We ran r2SCAN+U on BiZn$_{23}$Fe$_{3}$O$_{30}$ [Cm] and found that its enthalpy of formation is -1.6 eV per atom.